Compound  Symmetry  System  observed  Theory  Remark  Result
GaMo4S8  F-43m  -  -  r²SCAN  -  site moments (Mo) 0.17 μB
rhombohedral AlTlO2  R32, rhombohedral  -  -  r²SCAN  -  mean Bader basin volume (Tl) 24.6 Å³; mean Bader basin volume (Al) 3.5 Å³; mean Bader basin volume (O) 15.7 Å³
Co2Sn3  P63/mmc  (0001) surface, 18.9 Å film  -  r²SCAN  -  mean distance to the nearest neighbour 2.538 Å; distance between the film's outermost nuclei 16.98 Å; shortest distance between two atoms 2.431 Å
inverse weberite MnFeF5·2H2O  -  -  -  r²SCAN+U  -  field gradient Vzz (O) -16.0 ×10²¹ V/m²; field gradient's asymmetry (O) 0.61; quadrupole coupling size (O) 9.90 MHz; highest NQR line (O) 2.79 MHz; field gradient Vzz (H) 3.79 ×10²¹ V/m²; field gradient's asymmetry (H) 0.14
Mn2VS4  P-1  -  -  r²SCAN  -  rms displacement at 298 K (S, a) 0.090 Å; rms displacement at 298 K (S, b) 0.083 Å; rms displacement at 298 K (S, c) 0.086 Å
tetragonal FeCoNiF6  P4_2nm, tetragonal  -  -  r²SCAN+U  -  field gradient Vzz (Ni) -2.29 ×10²¹ V/m²; field gradient's asymmetry (Ni) 0.05; quadrupole coupling size (Ni) 8.99 MHz; highest NQR line (Ni) 4.49 MHz; field gradient Vzz (Co) -9.71 ×10²¹ V/m²; field gradient's asymmetry (Co) 0.01
hexagonal Al9Fe2La  P6/mmm, hexagonal  -  -  r²SCAN  -  plasma frequency 2.37 eV; rms Fermi velocity 3.48 ×10⁵ m/s; resistivity times mean free path 35.5 ×10⁻¹⁶ Ω m²; lowest plasma frequency 1.33 eV; highest plasma frequency 2.74 eV; resistivity times mean free path along best axis 26.5 ×10⁻¹⁶ Ω m²
triclinic CrKAs2O7  P-1, triclinic  -  -  r²SCAN+U  -  nearest neighbours (As–O) 1.66 Å; nearest neighbours (Cr–O) 1.97 Å; nearest neighbours (K–O) 2.75 Å
cubic ordered Mo3Ge0.5Si0.5  Pm-3, cubic  -  -  r²SCAN  -  shear modulus 135 GPa; Young's modulus 345 GPa; Poisson ratio 0.28; density 9.49 g/cm³; hydrostatic bulk modulus 259 GPa; universal anisotropy index 0.15
monoclinic OsAlCa2O6  P2_1/c, monoclinic  -  -  r²SCAN  -  quadrupole coupling size (Al) 0.842 MHz; highest NQR line (Al) 0.252 MHz
monoclinic NpSr2Na3O6  C2/m, monoclinic  -  -  r²SCAN shifted to the HSE06 gap  -  refractive index at long wavelengths 1.78; electronic permittivity 3.18; refractive index at 589 nm 1.81; birefringence at long wavelengths 0.061; birefringence at 589 nm 0.067; Abbe number 35
cubic La(100)/cubic CaSe(100) interface  -  -  -  r²SCAN+rVV10  -  shortest distance across 3.08 Å; interface dipole 0.34 eV
WMoCr  P3m1  -  -  r²SCAN  metallic, and in good metals electrons carry most of the heat  bulk over shear modulus 2.01; longitudinal sound speed 5.90 km/s; transverse sound speed 3.23 km/s; mean sound speed 3.60 km/s; Debye temperature 440 K; minimum lattice thermal conductivity 1.2 W/(m K)
triclinic C20H20N10NiO2S4  P-1, triclinic  -  -  HSE06  -  calculated band gap 3.00 eV
trigonal CoZn4O5  P3m1, trigonal  -  -  r²SCAN+U shifted to the HSE06 gap  -  calculated onset above band gap 0.43 eV; onset of direct absorption at 10 per μm 3.49 eV; direct absorption at 589 nm 0.13 per μm; efficiency of an ideal solar cell 0.5 μm thick by direct absorption 14.1 %
hexagonal HfK2H6  P-62m, hexagonal  Hf on the K site (HfK)  -  HSE06  -  transition level above valence band (+3/+2) 2.65 eV; transition level below conduction band (+3/+2) 2.23 eV; transition level above valence band (+2/+1) 3.40 eV; transition level below conduction band (+2/+1) 1.49 eV; transition level above valence band (+1/0) 3.50 eV; transition level below conduction band (+1/0) 1.39 eV
PbO  Cmcm  -  PbO (litharge, P4/nmm): refractive index = 2.665 (at 671 nm, in the basal plane, lithium line); PbO (tetragonal (litharge)): refractive index = 2.535 (single crystal, at 670.8 nm, along c, 298 K)  r²SCAN+rVV10 shifted to the HSE06 gap  -  refractive index at 589 nm (along a) 2.87; refractive index at 589 nm (along b) 2.65; refractive index at 589 nm (along c) 2.92
rhombohedral YCa3  R-3m, rhombohedral  -  -  r²SCAN  -  electrons outside the atoms per formula unit 0.13
tetragonal InZnRh2  P4/mmm, tetragonal  -  -  PET-MAD-S 1.6 (machine-learned potential)  -  formation energy -0.51 eV/atom
tetragonal MgLi2GeSe4  I-4, tetragonal  -  -  PBEsol  -  formation energy -0.88 eV/atom
skippenite (Bi2TeSe2)  R-3m, rhombohedral  Te monovacancy (VTe), growth conditions most conducive to defect formation  -  r²SCAN+rVV10 with HSE06 band edges  -  formation energy with Fermi level in mid gap 1.08 eV
tetragonal Mo5B3  I4/mcm, tetragonal  -  -  r²SCAN  -  plasma frequency 5.58 eV; rms Fermi velocity 5.40 ×10⁵ m/s; resistivity times mean free path 8.98 ×10⁻¹⁶ Ω m²; lowest plasma frequency 5.37 eV; highest plasma frequency 5.96 eV; resistivity times mean free path along best axis 8.20 ×10⁻¹⁶ Ω m²
Hf2NiRuSb2  I-42d  (101) surface, ending in half a plane of HfSb over Ru, HfSb and Ni  -  r²SCAN  -  tensile surface stress averaged over directions 2.1 N/m
Y4CrOS6  Pmn21  -  -  r²SCAN  -  net magnetic moment 0.00 μB/atom